Simulation summary

| Crystal | Symmetry | Method | Result |
|---|---|---|---|
| Rh3TlK2F12 | R-3m | r2SCAN shifted to the HSE06 gap | n_⊥c (λ = 589 nm) 1.83; refractive index along the c axis at 589 nm 1.72 |
| C4H8CdCl2N8 | P21/c | r2SCAN+rVV10 shifted to the HSE06 gap | 589 nm refractive index along an indicatrix axis inclined at 27° to a 1.59; refractive index n_b at 589 nm 1.76; refractive index (589 nm, 17° from c) 2.00 |
| TiCaSrO4 | I4mm | r2SCAN shifted to the HSE06 gap | n_⊥c (λ = 589 nm) 2.11; refractive index along the c axis at 589 nm 2.14 |
| NaLi3(NO3)4 | R32 | r2SCAN shifted to the HSE06 gap | n_⊥c (λ = 589 nm) 1.77; refractive index along the c axis at 589 nm 1.41 |
| MnMgSe2 | P-4m2 | r2SCAN+rVV10 shifted to the HSE06 gap | n_⊥c (λ = 589 nm) 2.37; refractive index along the c axis at 589 nm 2.32 |
| TiAgPS5 | P-1 | r2SCAN+rVV10 shifted to the HSE06 gap | RI at 589 nm (vibration direction 11° from b) 2.88; refractive index at 589 nm nearly normal to the ab plane 3.03; 589 nm refractive index along an indicatrix axis inclined at 4° to a 3.63 |
| KFePaO5 | C2/c | r2SCAN+U shifted to the HSE06 gap | refractive index n_b at 589 nm 2.46; refractive index (589 nm, 7° from c) 2.06; n(589 nm) nearly ⊥ bc 2.85 |
| ramanite-(Cs) (CsB5O6(OH)4·2H2O) | - | r2SCAN+rVV10 shifted to the HSE06 gap | RI at 589 nm (along a) 1.47; refractive index n_b at 589 nm 1.50; refractive index at 589 nm normal to the ab plane 1.53 |
| PuWO6 | R-3 | r2SCAN shifted to the HSE06 gap | n_⊥c (λ = 589 nm) 2.85; refractive index along the c axis at 589 nm 2.78 |
| PuNaH2Br8 | P-1 | r2SCAN+rVV10 shifted to the HSE06 gap | RI at 589 nm (vibration direction 28° from b) 1.80; 589 nm refractive index along an indicatrix axis inclined at 41° to a 2.35; refractive index (589 nm, 25° from c) 2.48 |
| C6H8I4N4Pb | C2/c | r2SCAN shifted to the HSE06 gap+SOC | refractive index (589 nm, 22° from c) 2.26; refractive index n_b at 589 nm 2.54; 589 nm refractive index along an indicatrix axis inclined at 31° to a 2.60 |
| Bi2N2Se3 | P-1 | r2SCAN+rVV10 shifted to the HSE06 gap | refractive index at 589 nm nearly normal to the ab plane 2.81; refractive index at 589 nm nearly normal to the ac plane 5.42; 589 nm refractive index along an indicatrix axis inclined at 4° to a 6.18 |
| Rb2MoOCl5 | I4mm | r2SCAN+U+rVV10 shifted to the HSE06 gap | n_⊥c (λ = 589 nm) 1.92; refractive index along the c axis at 589 nm 1.96 |
| CuCaCsCl4 | P21/m | r2SCAN+rVV10 shifted to the HSE06 gap | refractive index n_b at 589 nm 1.74; refractive index (589 nm, 18° from c) 1.77; 589 nm refractive index along an indicatrix axis inclined at 36° to a 1.78 |
| Sb3SBr7 | Cm | r2SCAN+rVV10 shifted to the HSE06 gap | refractive index (589 nm, 17° from c) 2.49; 589 nm refractive index along an indicatrix axis inclined at 58° to a 2.68; refractive index n_b at 589 nm 2.74 |
| C18H16Cl2 | P-1 | r2SCAN+rVV10 shifted to the HSE06 gap | refractive index (589 nm, 46° from c) 1.70; RI at 589 nm (vibration direction 34° from b) 1.85; refractive index (589 nm, 58° from c) 2.11 |